Computed values

- BaCaGe [Pnma]: HSE06 + SOC S (undoped, 600 K) -343 μV K⁻¹, S (undoped, 900 K) -250 μV K⁻¹
- AlGa2InS6 [C2/c]: r²SCAN + SOC Seebeck coefficient α (undoped, direction of maximum σ, T = 900 K) -422 μV K⁻¹, zero-doping Seebeck coefficient at 900 K in the second most conductive principal direction -934 μV K⁻¹, 900 K undoped thermopower along the axis of third-highest σ -908 μV K⁻¹